Crystal  Space group  Case  Theory  Remark  Result
rhombohedral La₂Mg₁₆Bi  R3m  -  r²SCAN  -  enthalpy of formation -0.12 eV atom⁻¹
amorphous Ga2O3  -  interstitial Ag, mean over sites  HSE  this method missed its lab check; a learned potential made the glass; only 3 of 6 sites gave a value  vertical charge transition level above the VBM, charge -1 to 0 2.03 eV; E_C − E_t, vertical transition -1 → 0 1.70 eV
Ba3Si6O12N2  P-3  at 600 K  r²SCAN  -  κ_L ∥ a (within one 100 nm grain) 2.2 W/(m·K); intragrain lattice thermal conductivity along b for a grain size of 100 nm 2.2 W/(m·K); intragrain lattice thermal conductivity along c for a grain size of 100 nm 1.0 W/(m·K)
monoclinic MnSc₂CrO₆  P2₁/c  T/K = 600  r2SCAN+U  -  median mean free path of heat-carrying phonons 15 nm; κ-weighted median phonon speed 4.2 km s⁻¹; κ-weighted median phonon relaxation time 2.9 ps